Calculated properties

LaCoB in P4/nmm by r2SCAN+rVV10 → largest local moment 0.08 Bohr magnetons, saturation magnetization 0.09 T, spin polarization ratio at the Fermi energy (absolute value) 3 %, energy of the lowest non-ferromagnetic order relative to the ferromagnetic state 19 meV per magnetic atom